First-principles data

chalcopyrite MgGeP₂ by PBEsol+D3 => conventional cell volume (16 atoms) 350.5 Å³
KRuO3 (P4/mmm) by r²SCAN => cell volume 57.89 Å³, number of formula units Z 1
LiScF₄ (P2/c, monoclinic) by r²SCAN => cell volume (Z = 2) 134.3 Å³
ZrCrFe (Amm2) by r²SCAN => volume of the conventional unit cell (Z = 8) 377.0 Å³